{"formula": "orthorhombic Pb5ZrTi4O15", "sg": "Cmm2", "case": "N-on-O substitution, at (0.25, 0.35, 0.35), Wyckoff 8f, defect E_form minimized over allowed chemical potentials", "xc": "r2SCAN with HSE06 band edges", "formation energy at the VBM for charge state +3 [eV]": 1.62, "formation energy at the VBM for charge state +2 [eV]": 1.97, "formation energy at the VBM for charge state 0 [eV]": 3.57, "formation energy at the VBM for charge state -1 [eV]": 4.14}
{"formula": "xenotime ErPO4", "case": "Li in an interstitial position, growth conditions most conducive to defect formation", "xc": "r2SCAN with HSE06 band edges", "remark": "further charges may be stable", "formation energy at the VBM for charge state +1 [eV]": -3.16}